monoclinic Fe2K2Cl7 (C2/m, monoclinic) | r2SCAN+U+rVV10 | density of states effective mass for electrons 14 m_0 | conduction-band effective DOS at 300 K 1.3e+21 cm⁻³ | E(next same-spin CB) − E(lowest CB) 1.08 eV | hole DOS mass mdh 14 m_0 | hole effective density of states (Nv) at 300 K 1.3e+21 cm⁻³ | separation of the two highest valence bands in the VBM spin channel 1.34 eV
tetragonal B2AsN (P-4m2, tetragonal), at 2 GPa | GFN1-xTB (tight binding) | lowest zone-centre optic mode frequency (negative when imaginary) 311.9 cm⁻¹